DFT results

| formula | space group | theory | result |
|---|---|---|---|
| In2ZnLa | Cmcm | r²SCAN | volume of the conventional unit cell 798.7 Å³; number of atoms in the cell 32 |
| CsHf5Ta2N8 | P-6m2 | r²SCAN | volume of the conventional unit cell (16 atoms) 201.0 Å³ |
| Sn2Au2YCa | P-3m1 | r²SCAN | volume of the conventional unit cell 145.2 Å³; number of formula units Z 1 |
| Hf5ZrNi3Pt3Ge6 | Pmm2 | PBEsol | volume of the conventional unit cell 318.2 Å³; number of formula units Z 1; volume per atom 17.68 Å³ |
| Bi11GdGe12Te36 | C2 | r2SCAN+rVV10 | volume of the conventional unit cell (120 atoms) 4094 Å³ |
| Sn4ZnSeTe4 | R3m | PBEsol | volume of the conventional unit cell (hexagonal axes, 30 atoms) 853.0 Å³; volume per atom 28.43 Å³ |
| PbBe3S4 | P-43m | PET-OMat-S (machine-learned potential) | volume of the conventional unit cell 153.9 Å³; number of formula units Z 1; volume per atom 19.23 Å³ |
| Pd2P4S5O7 | P1 | MACE-MPA-0 (machine-learned potential) | volume of the conventional unit cell (18 atoms) 317.6 Å³ |
| InAl2 | P-3m1 | PET-OMAD-S (machine-learned potential) | volume of the conventional unit cell 117.6 Å³; number of formula units Z 2; volume per atom 19.60 Å³ |
| CuInSe2 | P3m1 | r2SCAN+rVV10 | volume of the conventional unit cell 87.92 Å³; number of formula units Z 1 |
| AuCuIn2Bi4 | P3m1 | PBEsol | volume of the conventional unit cell 214.2 Å³; number of formula units Z 1 |
| Al2SrP2 | P63/mmc | TM | volume of the conventional unit cell 223.6 Å³; number of formula units Z 2 |
| PdNa2O3 | C2/m | r²SCAN | volume of the conventional unit cell (Z = 4) 264.4 Å³ |
| Ti3PdGe2Si2 | Pm | revPBE | volume of the conventional unit cell (8 atoms) 133.5 Å³ |
| Li5CCl | P4/mmm | r2SCAN+rVV10 | volume of the conventional unit cell (7 atoms) 89.60 Å³ |
| SrNiSn2Ge | I4mm | HSE06 | volume of the conventional unit cell 224.7 Å³; number of formula units Z 2; volume per atom 22.47 Å³ |
| Hg3Sn2Se2Te3 | C2/m | PET-OMAD-S (machine-learned potential) | volume of the conventional unit cell (Z = 2) 531.0 Å³; volume per atom 26.55 Å³ |
| LaAu8Al2 | P-1 | r²SCAN | volume of the conventional unit cell (Z = 1) 206.8 Å³ |
| K4BaTe3 | I4/mcm | PBE | volume of the conventional unit cell 1315 Å³; number of formula units Z 4 |
| SnGe | P63/mmc | r²SCAN | volume of the conventional unit cell 96.91 Å³; number of formula units Z 2 |
| Ir2CuBa4O9 | P1 | r2SCAN+U | volume of the conventional unit cell (48 atoms) 736.3 Å³ |
| RuTiO3 | R3c | PW91 | volume of the conventional unit cell (hexagonal axes, Z = 6) 313.1 Å³ |
| CsAgS | P4/nmm | PBEsol | volume of the conventional unit cell 159.0 Å³; number of formula units Z 2 |
| Ni5Co | Cmmm | PET-OMat-S (machine-learned potential) | volume of the conventional unit cell 129.3 Å³; number of formula units Z 2; volume per atom 10.78 Å³ |